DFT results

MgZrMo3O12 [Pna21]
functional: HSE06
theoretical energy gap: 5.0 eV

AlTa2HfC4 [Pmmm]
functional: LDA
theoretical energy gap: 0.0 eV